{"compound": "ScSn5", "space_group": "No. 63", "method": "PBEsol", "conventional cell volume [Å³]": 607.2, "number of atoms in the cell": 24}
{"compound": "TlIn(BO3)2", "space_group": "No. 148", "method": "r2SCAN", "conventional cell volume (hexagonal axes, Z = 3) [Å³]": 330.0}
{"compound": "Cs2RbMnF6", "space_group": "No. 139", "method": "PBE+U", "unit cell volume (Z = 2) [Å³]": 414.8}
{"compound": "Ba2BiNbO6", "space_group": "No. 123", "method": "MACE-MPA-0 (machine-learned potential)", "cell volume [Å³]": 163.8, "number of formula units Z": 1}
{"compound": "Cd2AsI", "space_group": "R-3m", "method": "PBEsol", "conventional cell volume (hexagonal axes) [Å³]": 312.0, "number of atoms in the cell": 12}
{"compound": "BaMgCu2P2", "space_group": "No. 164", "method": "r2SCAN", "cell volume V [Å³]": 112.3, "number of atoms in the cell": 6, "volume per atom [Å³]": 18.72}
{"compound": "Sr3CaS4", "space_group": "No. 123", "method": "PBEsol+D3", "cell volume V (8 atoms) [Å³]": 202.0}
{"compound": "Rb3U2O5F2", "space_group": "No. 63", "method": "r2SCAN+U", "unit cell volume (Z = 4) [Å³]": 892.8}
{"compound": "HfTi5N6", "space_group": "No. 12", "method": "LDA", "unit cell volume [Å³]": 227.5, "number of atoms in the cell": 24}
{"compound": "MgV3O6", "space_group": "No. 1", "method": "r2SCAN+U", "unit cell volume (Z = 1) [Å³]": 112.1}
{"compound": "CoMn2TaO6", "space_group": "No. 1", "method": "SevenNet-0 (machine-learned potential)", "volume of the conventional unit cell [Å³]": 116.0, "number of formula units Z": 1}
{"compound": "HfFe2", "space_group": "No. 227", "method": "PBEsol", "volume of the conventional unit cell (Z = 8) [Å³]": 324.7, "volume per atom [Å³]": 13.53}
{"compound": "SrTiO3", "space_group": "No. 38", "method": "PET-OMat-S (machine-learned potential)", "cell volume (10 atoms) [Å³]": 123.5}
{"compound": "LuAuOSe", "space_group": "No. 67", "method": "PBEsol", "cell volume V [Å³]": 282.9, "number of formula units Z": 4}
{"compound": "InGa4Al3Sb8", "space_group": "No. 160", "method": "r2SCAN", "unit-cell volume (hexagonal axes) [Å³]": 1435, "number of formula units Z": 3}
{"compound": "monoclinic InSe", "method": "MACE-MPA-0+D3(BJ) (machine-learned potential)", "unit cell volume [Å³]": 211.0, "number of formula units Z": 4}
{"compound": "NaAl7Ge", "space_group": "No. 129", "method": "r2SCAN+rVV10", "volume of the conventional unit cell [Å³]": 314.5, "number of formula units Z": 2}
{"compound": "zircon-type LuVO4", "method": "r2SCAN", "unit cell volume (Z = 4) [Å³]": 308.2}
{"compound": "rock-salt AgCl", "space_group": "No. 225", "method": "r2SCAN", "unit cell volume (Z = 4) [Å³]": 170.3}
{"compound": "YLu7C3N", "space_group": "No. 8", "method": "r2SCAN", "cell volume V [Å³]": 486.4, "number of atoms in the cell": 24}
{"compound": "SrCa2Ag2", "space_group": "No. 127", "method": "r2SCAN", "cell volume V (10 atoms) [Å³]": 306.1}
{"compound": "C14 YOs2", "space_group": "No. 194", "method": "SCAN", "cell volume [Å³]": 209.9, "number of formula units Z": 4}
{"compound": "ZrTaN3", "space_group": "P1", "method": "r2SCAN", "unit-cell volume (Z = 4) [Å³]": 247.6}
{"compound": "MgZnO2", "space_group": "No. 31", "method": "PBE", "cell volume [Å³]": 98.91, "number of formula units Z": 2}